* H2AlBr5 (P1): PET-OMat-S+D3(BJ) (machine-learned potential) cell volume (8 atoms) 219.4 Å³